According to rVV10, a sheet of ClI2Sc (#12) (N = 2 layers) has an energy of cleavage of 0.2 J/m2. At the rVV10 level, a sheet of Sc2CF2 (P-3m1) (2 layers) shows an energy of cleavage of 0.5 J/m2.